Calculated properties

Cu8AuSe6 in R-3
functional: DFT (r2SCAN)
density of states at the Fermi energy: 0.45 per eV per atom

rhombohedral Sc$_{2}$CO in R-3m
functional: DFT (r2SCAN)
density of states at the Fermi energy: 0.022 per eV per atom

triclinic Ru$_{7}$Mg$_{2}$O$_{18}$ in P-1
functional: DFT (r2SCAN)
density of states at the Fermi energy: 0.13 per eV per atom

orthorhombic In$_{2}$AgMg$_{4}$ in Cmmm
functional: DFT (r2SCAN)
density of states at the Fermi energy: 0.31 per eV per atom

tetragonal Ga$_{4}$YSr in I-4m2
functional: DFT (r2SCAN)
density of states at the Fermi energy: 0.51 per eV per atom

Zr5Ni in Cm
functional: DFT (r2SCAN)
density of states at the Fermi energy: 1.20 per eV per atom

Mg3Ir2In2 in R-3m
functional: DFT (r2SCAN)
density of states at the Fermi energy: 0.42 per eV per atom

PbV6O11 in C2/m
functional: r2SCAN+U
density of states at the Fermi energy: 0.073 per eV per atom

tetragonal Sn$_{4}$Cu$_{3}$MgSr$_{2}$ in P-4m2
functional: DFT (r2SCAN)
density of states at the Fermi energy: 0.37 per eV per atom

Co2MnNb4Se12 in C2/m
functional: r2SCAN+rVV10
density of states at the Fermi energy: 0.22 per eV per atom

trigonal Ir$_{2}$CuO$_{6}$ in P321
functional: r2SCAN+U
density of states at the Fermi energy: 0.58 per eV per atom

6R-TaSe$_{2}$
functional: r2SCAN+rVV10
density of states at the Fermi energy: 0.50 per eV per atom